Formula; Symmetry; System; measured; Theory; Remark; Calculated band gap [eV]
Ti2Fe2Ir2AlGa; P-4m2; -; -; HSEsol; -; 1.43
SrCaY4O8 (strontium calcium yttrium oxide); Amm2; (001) in-plane biaxial strain of +2.4%, no out-of-plane cell relaxation; -; HSE06 hybrid DFT; -; 4.74
Al6Se5S; P3m1; at 2 GPa; -; HSE06+D3; -; 1.74
Eu2SnS4 (europium tin sulfide); Pbam; -; -; r2SCAN meta-GGA; -; 0.00
Sr(AsF6)(BF4); Pnma; -; -; HSE06 hybrid DFT; -; 8.02
C12H9AuCl3N3; P-1; -; -; HSE06 hybrid DFT; -; 2.34
Bi3SbSe2Te4; Pm; -; -; DFT-LDA; doubtful: the gap is so narrow that the bands may be crossed or inverted; 0.09
Rb2YScS4 (rubidium yttrium scandium sulfide); P-3m1; constrained to the Cs2YScS4 lattice; -; GW (G0W0 from r2SCAN); -; 3.83
CeOF2; P4/mmm; -; -; HSE06 hybrid DFT; -; 3.69
YMgRh2Ge2; P-3m1; -; -; r2SCAN meta-GGA; -; 0.00
KBi(NH3); Cm; -; -; HSE06 hybrid DFT; -; 0.00
TaNi; P4/nmm; -; -; HSE06 hybrid DFT; -; 0.00
Ni-Ir-Zn compound Ni6IrZn2; C2/m; -; -; r2SCAN meta-GGA; -; 0.00
anti-Ruddlesden-Popper Ca4P2O; -; -; -; r2SCAN meta-GGA; -; 1.62
H2SO4; C2/c; -; -; DD-r2SCANH; -; 11.34
ordered ZnS0.5Te0.5; R3m; biaxially strained by +1% in the (10-10) plane; unstrained ZnS0.5Te0.5 (alloy): band gap 2.36 eV; GLLB-SC; -; 0.73
rhombohedral UCdO4; -; biaxially strained by +3% in the (0001) plane; -; DD-RSH-CAM; -; 4.55
eriochalcite (H4CuO2Cl2); -; -; -; r2SCAN+SOC; -; 1.33
Sr2ZrVO6 (strontium zirconium vanadium oxide); P21/c; -; -; HSE06 hybrid DFT; -; 2.28
Hf2ON2; P1; -; -; HSE06 hybrid DFT; -; 3.03
KSc2NbO6 (potassium scandium niobium oxide); R3; constrained to the KLu2NbO6 lattice; -; HSE06 hybrid DFT; -; 5.02
monoclinic BaCO3; P21/m; -; -; HSE06 hybrid DFT; -; 6.27
GdAgMg8Hg22Te32; P-42m; -; -; r2SCAN+rVV10; -; 0.47
Al2TeSCl2; Cm; -; -; HSE06 hybrid DFT; -; 3.15